MACE-MPA-0 (machine-learned potential) run on tetragonal TaLaAsO (P4/nmm) finished: lowest q = 0 optical phonon frequency ν_opt (minus sign if imaginary) = 62.08 cm⁻¹
PBEsol+DMFT at 600 K run on orthorhombic Nb4RuBa3LiO15 (Pmc2_1) finished: DMFT magnetic-ion character of the band-edge states (lesser of the two edge values, 0 if there is no gap or a broad band defines it) = 0.00 %
r²SCAN+U run on Ag6CoF12 (P-1) finished: magnetic moment = 0.1 μ_B/atom
r2SCAN run on CoRh6Pt2 (C2/m) finished: bulk resistivity times mean free path along the axis where the product is largest = 7.99 ×10⁻¹⁶ Ω m², current spin polarisation P = -13 %
r2SCAN run on Ge7Sn covered by a-ZrO2 (remark: a learned potential made the glass; this method failed its lab check) finished: mass density of the insulator = 5.262 g/cm^3, electronic contribution to the insulator's dielectric constant = 4.525
r²SCAN+U run on monoclinic calcium bismuth nickel oxide Ca2BiNiO6 (P2_1/m) finished: B0 = 130 GPa
r2SCAN run on IrSb3 (Im-3) finished: Fröhlich effective mass for holes = 0.050 m0, Fröhlich effective mass for electrons = 0.15 m0
r2SCAN run on orthorhombic Sr2AuZn3 intermetallic (Fmmm) finished: wavelength of the reflectance dip = 590 nm, minimum reflectance of the dip = 60 %
r²SCAN+U run on rhombohedral thallium niobium vanadium chloride Tl2Nb6VCl18 (R-3) finished: shear modulus G = 19.2 GPa, Young's modulus of elasticity = 48.2 GPa, negative ratio of transverse to axial strain = 0.25, theoretical density = 4.44 g/cm^3, K = 32.3 GPa, elastic anisotropy index Aᵁ = 0.38
PET-OMat-S (machine-learned potential) run on rhombohedral LaLi2O6I (R-3), P = 8 GPa finished: mean atomic volume = 12 Å^3/atom
HSE06 run on tetragonal scandium silver chromium oxide ScAgCr2O8 (I-4m2) finished: theoretical energy gap = 2.0 eV
r²SCAN+rVV10 run on monoclinic C7H12AlBCl6N2 (P2_1) finished: mean atomic volume = 13 Å^3/atom
r²SCAN+U run on orthorhombic rubidium cobalt fluoride Rb2CoF5 (Pmmm) finished: mean atomic volume = 19 Å^3/atom
r2SCAN run on orthorhombic W3Rh2Ir3 intermetallic (Immm) finished: heat of formation = -0.3 eV/atom
HSE06 run on orthorhombic BeSiP2 (Pmc2_1) finished: theoretical lowest direct bandgap = 1.89 eV
r2SCAN run on orthorhombic Mg14ZrMn intermetallic (Amm2) finished: largest spin magnetic moment in an atom-centered sphere = 4.27 μ_B